{"compound": "In₄SnTe₇", "space_group": "Pmn2₁", "method": "r2SCAN+rVV10", "me* (DOS) [m_e]": 0.53, "effective density of states at the conduction band edge at room temperature [cm^-3]": 9.7e+18, "energy separation to the next conduction band [eV]": 0.19, "hole effective mass [m_e]": 1.2, "hole DOS mass mdh [m_e]": 2.0, "effective DOS Nv (T = 300 K) [cm^-3]": 7.3e+19}
{"compound": "LiAgSc₂Se₃Te", "space_group": "P1", "method": "PET-MAD-S 1.6 (machine-learned potential)", "wavenumber of the lowest-lying optical phonon at the Brillouin zone centre (negative if imaginary) [cm^-1]": 32.33}
{"compound": "Y₃BiS₆", "space_group": "P2₁/m", "method": "r2SCAN", "hydrostatic bulk modulus [GPa]": 62.6}
{"compound": "SrAg₂SiSe₄", "space_group": "I222", "method": "r2SCAN+rVV10", "Ag-projected ⟨ωph⟩ [cm^-1]": 76, "Sr-projected ⟨ωph⟩ [cm^-1]": 86, "Si-projected ⟨ωph⟩ [cm^-1]": 365, "Se-projected ⟨ωph⟩ [cm^-1]": 139}
{"compound": "SbOF₃", "space_group": "P4₂/mnm", "method": "HSE06", "calculated bandgap energy [eV]": 4.15}
{"compound": "Ti₄GaSn", "space_group": "C2/m", "method": "PBEsol", "bulk modulus [GPa]": 127}
{"compound": "BiMnPtO₆", "space_group": "P4₂nm", "method": "r2SCAN", "absolute value of the nuclear quadrupole coupling constant of manganese [MHz]": 23.8, "highest Mn NQR frequency [MHz]": 6.61}
{"compound": "PdSi3", "space_group": "P31m", "method": "r2SCAN", "formation energy [eV atom⁻¹]": -0.15}
{"compound": "VCo4Ge2", "space_group": "R-3m", "method": "r2SCAN", "shortest Co–Ge bond length [Å]": 2.35, "shortest V–Co bond length [Å]": 2.39}
{"compound": "CaLaIn₂", "space_group": "P4/mmm", "method": "r2SCAN", "(ρλ)_max (worst transport axis) [×10⁻¹⁶ Ω m²]": 22.8}
{"compound": "GaC₄N₂H₄I₃", "space_group": "P1̄", "method": "r2SCAN+rVV10", "number of electrons in occupied 2p states per N atom": 3.2, "occupied N 2p band center relative to the valence band maximum [eV]": -4.55, "number of electrons in occupied 1s states per H atom": 0.6, "occupied H 1s band center relative to the valence band maximum [eV]": -6.18, "number of electrons in occupied 5p states per I atom": 5.3, "occupied I 5p band center relative to the valence band maximum [eV]": -1.05}
{"compound": "cubic SiGe (110)/tetragonal BaSrTi₂O₆ (100) [perovskite (110)]", "method": "r2SCAN+rVV10 with HSE06 band edges", "band offset VBM(SiGe) − VBM(BaSrTi₂O₆) [eV]": 3.23, "band offset CBM(SiGe) − CBM(BaSrTi₂O₆) [eV]": 0.93}
{"compound": "Ag₈Ga₆Sn", "space_group": "R3̄", "method": "r2SCAN", "plasma frequency ωp [eV]": 5.95, "vF,rms [×10⁵ m/s]": 8.74, "ρ0 × λ [×10⁻¹⁶ Ω m²]": 12.9, "lowest plasma frequency ωp [eV]": 5.86, "highest plasma frequency ωp in any direction [eV]": 6.11, "figure of merit ρλ along the optimal transport axis [×10⁻¹⁶ Ω m²]": 12.6}
{"compound": "ordered In₀.₅Ga₀.₂₅Al₀.₂₅Sb₀.₇₅As₀.₂₅", "space_group": "P1", "method": "HISS", "mh* (harmonic average over directions) [m_e]": 0.145, "arithmetic mean of the Voigt and Reuss shear moduli [GPa]": 33.64, "VRH Young's modulus [GPa]": 84.53, "highest phonon frequency at q = 0 for the cell used in the calculation [cm^-1]": 339.2, "mixing enthalpy with respect to Cm In₃AlSb₃As and Cm Ga₃AlSb₃As [meV atom⁻¹]": 2.706, "Poisson's ratio νH in the Hill approximation": 0.257}
{"compound": "BaZrN₂O₈", "space_group": "P3̄m1", "method": "LDA", "calculated bandgap energy [eV]": 2.66}
{"compound": "Pb₂InTe₂I", "space_group": "Cmcm", "method": "r2SCAN", "modulus of elasticity in shear [GPa]": 9, "modulus of elasticity [GPa]": 22}
{"compound": "RbAc(SO₄)₂", "space_group": "P1̄", "method": "r2SCAN", "number of electrons in occupied 4p states per Rb atom": 6.0, "occupied Rb 4p band center relative to the valence band maximum [eV]": -7.57, "number of electrons in occupied 6d states per Ac atom": 1.0, "occupied Ac 6d band center relative to the valence band maximum [eV]": -3.89, "number of electrons in occupied 5f states per Ac atom": 0.4, "occupied Ac 5f band center relative to the valence band maximum [eV]": -3.08}
{"compound": "P212121 KAs(001) on R-3m NaLuS2(0001)", "method": "r2SCAN+rVV10 with HSE06 band edges", "band offset VBM(KAs) − VBM(NaLuS₂) [eV]": 1.82, "band offset CBM(KAs) − CBM(NaLuS₂) [eV]": -0.0781}
{"compound": "BeCdZn₂Se₄", "space_group": "R3m", "method": "r2SCAN", "calculated bandgap energy [eV]": 1.61}
{"compound": "Sr3Fe2IrO9", "space_group": "P-3m1", "method": "r2SCAN+U shifted to the HSE06 gap", "calculated absorption onset energy minus bandgap [eV]": 0.39, "absorption threshold for vertical transitions at α = 10 μm⁻¹ [eV]": 2.30, "absorption coefficient at 589 nm from direct transitions [per μm]": 4.2, "ideal PCE at 0.5 μm absorber thickness (direct transitions only) [%]": 18.3}
{"compound": "ZrB12", "space_group": "Fm-3m", "system": "(001) surface, 7.4 Å film", "method": "r2SCAN", "electron work function [eV]": 5.52}
{"compound": "AgSnGeS₄", "space_group": "Imma", "method": "r2SCAN", "density of states at the Fermi level [per eV per atom]": 0.40}
{"compound": "YBiCl₆", "space_group": "C2", "method": "r2SCAN+rVV10 shifted to the HSE06 gap", "long-wavelength refractive index": 1.90, "high-frequency dielectric constant": 3.63, "real refractive index (589 nm)": 1.96, "birefringence in the long-wavelength limit": 0.062, "Δn(589 nm)": 0.070, "Abbe number Vd": 23}
{"compound": "Tl₂CuF₈", "space_group": "C2/m", "method": "r2SCAN+U", "energy above the convex hull [meV atom⁻¹]": 19, "volumetric mass density [g/cm³]": 7.17, "spin-orbit-corrected formation energy per atom [eV atom⁻¹]": -1.938}
{"compound": "AuS₂I", "space_group": "C222₁", "method": "r2SCAN+D4", "wavenumber of the lowest-lying optical phonon at the Brillouin zone centre (negative if imaginary) [cm^-1]": 26.45}
{"compound": "amorphous Sc36Al35Hf29 oxide", "method": "r2SCAN+rVV10", "remark": "a learned potential made the glass; this method failed its lab check; its conductivities tend to be low", "κAF(100 K) [W/m-K]": 0.429, "κAF(150 K) [W/m-K]": 0.643, "κAF(200 K) [W/m-K]": 0.807, "κAF(250 K) [W/m-K]": 0.925, "κAF(400 K) [W/m-K]": 1.12, "κAF(500 K) [W/m-K]": 1.18}
{"compound": "RbMgBi", "space_group": "P4/nmm", "method": "r2SCAN+rVV10", "calculated smallest valence-to-conduction band separation at the same k-point [eV]": 0.91}
{"compound": "RuPdZnGa", "space_group": "Pmmm", "method": "PET-OMAD-S (machine-learned potential)", "wavenumber of the lowest-lying optical phonon at the Brillouin zone centre (negative if imaginary) [cm^-1]": 104.7}
{"compound": "TlBr₂", "space_group": "I4₁/a", "method": "r2SCAN+rVV10", "effective mass of conduction electrons within the a–b plane [m_e]": 0.71, "electron effective mass along the c axis [m_e]": 1.3}
{"compound": "Zn3(BO3)(PO4)", "space_group": "P-6", "method": "r2SCAN", "⟨q_Bader⟩(Zn) [e]": 1.40, "⟨q_Bader⟩(B) [e]": 2.42, "⟨q_Bader⟩(P) [e]": 3.88, "⟨q_Bader⟩(O) [e]": -1.50}
{"compound": "TiRhSb", "space_group": "P4/nmm", "method": "r2SCANh", "total magnetic moment per atom [μB per atom]": 0.00}
{"compound": "Cu(AsF₆)F", "space_group": "Imma", "method": "r2SCAN", "elastic stiffness constant C11 [GPa]": 93.3, "elastic stiffness constant C12 [GPa]": 19.3, "elastic stiffness constant C13 [GPa]": 10.0, "elastic stiffness constant C22 [GPa]": 59.9, "elastic stiffness constant C23 [GPa]": 14.9, "elastic stiffness constant C33 [GPa]": 10.5}